{"formula": "TaMn₃", "sg": "P3m1, no. 156", "xc": "r2SCAN", "total magnetic moment [μB per formula unit]": 0.00}